Simulation summary

Compound	Symmetry	Case	Theory	Result
CdBeS2	Pmc21	at 600 K	r2SCAN	third- to second-order force ratio F3/F2 in percent at classical thermal displacements 27; percentage contribution of four-phonon processes to the scattering of heat-carrying phonons 17; wave-like tunneling share of κL in percent 3
cubic InAl3Sb4	#215	for T = 300 K	r2SCAN+rVV10	third- to second-order force ratio F3/F2 in percent at classical thermal displacements 17; percentage contribution of four-phonon processes to the scattering of heat-carrying phonons 16; wave-like tunneling share of κL in percent 1
monoclinic HgCd2Te3	#9	for T = 300 K	r2SCAN+rVV10	third- to second-order force ratio F3/F2 in percent at classical thermal displacements 25; percentage contribution of four-phonon processes to the scattering of heat-carrying phonons 34
rhombohedral GaAl2VO6	#146	for T = 600 K	r2SCAN+U	third- to second-order force ratio F3/F2 in percent at classical thermal displacements 17; percentage contribution of four-phonon processes to the scattering of heat-carrying phonons 6; wave-like tunneling share of κL in percent 16
kieserite-type MnSeO4·H2O	-	for T = 300 K	r2SCAN+U	third- to second-order force ratio F3/F2 in percent at classical thermal displacements 18
rhombohedral Ca3CoScO6	#167	for T = 300 K	r2SCAN+U	third- to second-order force ratio F3/F2 in percent at classical thermal displacements 13; percentage contribution of four-phonon processes to the scattering of heat-carrying phonons 7; wave-like tunneling share of κL in percent 8
rhombohedral KPrS2	#166	for T = 600 K	r2SCAN+rVV10	third- to second-order force ratio F3/F2 in percent at classical thermal displacements 30; percentage contribution of four-phonon processes to the scattering of heat-carrying phonons 14; wave-like tunneling share of κL in percent 5
CuBr2	C2/m	at 300 K	r2SCAN+rVV10	third- to second-order force ratio F3/F2 in percent at classical thermal displacements 23; percentage contribution of four-phonon processes to the scattering of heat-carrying phonons 26; wave-like tunneling share of κL in percent 3
Cu3Al	Pmmn	at 300 K	r2SCAN	third- to second-order force ratio F3/F2 in percent at classical thermal displacements 19; percentage contribution of four-phonon processes to the scattering of heat-carrying phonons 9; wave-like tunneling share of κL in percent 3
rhombohedral Mg2TiSnO6	#146	for T = 600 K	r2SCAN	third- to second-order force ratio F3/F2 in percent at classical thermal displacements 20; percentage contribution of four-phonon processes to the scattering of heat-carrying phonons 6; wave-like tunneling share of κL in percent 15
orthorhombic RbGaH2	#62	for T = 300 K	r2SCAN	third- to second-order force ratio F3/F2 in percent at classical thermal displacements 22
zeta-V2O5	C2/m	at 600 K	r2SCAN	third- to second-order force ratio F3/F2 in percent at classical thermal displacements 21; percentage contribution of four-phonon processes to the scattering of heat-carrying phonons 23; wave-like tunneling share of κL in percent 29